Calculated properties

scandium tin phosphide (Sc₅Sn₃P) [P6₃/mcm, hexagonal] | DFT-r2SCAN | crystallographic density Dx: 5.14 g/cm3